First-principles data

Fe6AlGe (space group P4/mmm) | r2SCAN | magnitude of CQ(Ge): 2.98 MHz | highest Ge NQR frequency: 0.497 MHz
V2Ag3Sb4 (space group P6_3/mmc) | r2SCAN | per-atom electron population of the occupied V(3d) states: 4.0 | barycentre of the filled part of the V 3d band referenced to the Fermi energy: -1.52 eV | per-atom electron population of the occupied Ag(4d) states: 9.8 | barycentre of the filled part of the Ag 4d band referenced to the Fermi energy: -5.18 eV | per-atom electron population of the occupied Sb(5s) states: 1.7 | barycentre of the filled part of the Sb 5s band referenced to the Fermi energy: -9.66 eV
CuAlSeS (space group I2_12_12_1), point defect F_S | r2SCAN with HSE06 band edges | 300 K emission peak width (FWHM) for capture of a VBM hole by the -1 charge state: 0.37 eV
NASICON-type RbSn2(PO4)3, point defect Ni_Sn, Wyckoff 6c, x = 0, y = 0, z = 0.15, in the chemical potential limit that most favors the defect | r2SCAN with HSE06 band edges (remark: further charges may be stable) | formation energy (EF = Eg/2): 2.04 eV
RbRhSe2 (space group R-3m) | r2SCAN | energy offset between the first and second valence bands: 0.28 eV
Mg(0001) deposited on hexagonal YSi2(10-10), lattice match 2 | r2SCAN+rVV10 | separation work: 1.64 J/m2 | shortest film–substrate distance: 2.64 Å | contact potential difference Φ(Mg) − Φ(YSi2): -0.722 eV
Mn2FeNbO6 (space group R3), at T = 300 K | r2SCAN+U | median free path ℓ of the phonons that carry heat: 33 nm | median vg of heat-carrying phonons: 3.5 km/s | thermal-conductivity-weighted median phonon lifetime: 8.0 ps
MnSnTeO6 (space group P-31c) | r2SCAN+U shifted to the HSE06 gap | ordinary refractive index at 589 nm: 1.99 | c-axis refractive index at 589 nm: 1.92
K2HfCl2Br4 (space group C2/m) | r2SCAN (remark: doubtful) | electron effective mass m*: 1.68 mₑ
Bi(CO3)F (space group P-62m), electron transport | HSE06 + SOC | S at carrier concentration 1e+18 cm⁻³ and T = 300 K: -551 μV/K | S at carrier concentration 1e+19 cm⁻³ and T = 300 K: -354 μV/K | S at carrier concentration 1e+20 cm⁻³ and T = 300 K: -166 μV/K | S at carrier concentration 1e+21 cm⁻³ and T = 300 K: -55 μV/K
Sr6N2Te3 (space group I4/mmm) | r2SCAN+rVV10 and r2SCAN | position of the strongest Raman peak: 168 cm⁻¹ | strongest Raman peak area as % of total spectral area: 32 | absolute Raman scattering efficiency of the strongest line: 890 ×10⁻⁹ per cm per sr | Raman efficiency (total): 2800 ×10⁻⁹ per cm per sr | directionally averaged high-frequency permittivity: 5.79
Bi4CoFe3O12 (space group P1) | r2SCAN+U shifted to the HSE06 gap | refractive index at 29° from [001] at a wavelength of 589 nm: 2.37 | 589 nm refractive index along an indicatrix axis inclined at 9° to b: 2.44 | n(589 nm) at 32° from the a axis: 2.50
AuNbF10 (space group P-1) | r2SCAN+rVV10 | elastic stiffness C11: 36.0 GPa | elastic stiffness C12: 11.8 GPa | elastic stiffness C13: 6.8 GPa | elastic stiffness C22: 21.8 GPa | elastic stiffness C23: 6.7 GPa | elastic stiffness C33: 25.0 GPa
SiTe (space group C2) | r2SCAN+rVV10 and r2SCAN | Fröhlich coupling constant α for electrons: 0.254 | Eb (electron polaron): 5.2 meV | m*_pol (electron): 0.38 mₑ | Fröhlich electron-phonon coupling parameter for holes: 0.270 | hole polaron stabilization energy: 6.0 meV | effective mass of the hole polaron: 0.39 mₑ
PtNi2Al3 (space group P4/mmm) | PBEsol | E_form: -0.8 eV per atom
HgSb2 (space group Pna21), (100) surface | r2SCAN | surface energy σ: 0.2 J/m2